{"compound": "PbFI on Bi2Te3", "method": "r²SCAN+rVV10 with HSE06 band edges", "remark": "this method failed a lab check: barrier for holes", "valence band offset E_v(bottom layer) − E_v(top layer) [eV]": 1.362}